compound, symmetry, theory, average in-plane electron effective mass (HSE06) [m_e]
orthorhombic Bi3B5O12, "Pnma, no. 62", HSE, 1.671